DFT results

At the HSE level, the Sr-Al compound SrAl (space group Cmcm) shows a unit cell volume (Z = 4) of 272.1 Å³.